DFT results

With r2SCAN+rVV10, we obtain for CaTiO₃ (010) [Pnma] on top of Ba₃GeO (010) [Pnma] an ideal work of separation (W_sep) of 1.54 J/m^2, a minimum atom–atom distance between film and substrate of 1.81 Å and an interface dipole of 2.08 eV.

With r²SCAN, we obtain for Ta₂Ni₂Ir [P4/mbm, #127] an interband imaginary permittivity ε″ at 0.5 eV of 29, an interband imaginary permittivity ε″ at 0.75 eV of 26, an interband imaginary permittivity ε″ at 1 eV of 29, an interband imaginary permittivity ε″ at 1.25 eV of 30, an interband imaginary permittivity ε″ at 1.5 eV of 28 and an interband imaginary permittivity ε″ at 2 eV of 19.